- Ruddlesden-Popper SrLa₂Al₂O₇, antisite strontium on the lanthanum sublattice: r2SCAN with HSE06 band edges (remark: further charges may be stable) spectral width of the emission at room temperature (e⁻ capture, initial q = 0) 0.60 eV
- YHfTiIr₂ (I4̄m2, no. 119): DFT (r2SCAN) imaginary part of the dielectric constant due to interband transitions at 3 eV 14, imaginary part of the dielectric constant due to interband transitions at 5 eV 12
- Zr₃Co (Cmcm, no. 63), neutral vacancy on the cobalt sublattice, Co-rich: DFT (r2SCAN) defect formation enthalpy ΔH_f 1.3 eV
- SrAu₂GeSe₄ (I222, no. 23): hybrid DFT (HSE06) theoretical electronic band gap 1.1 eV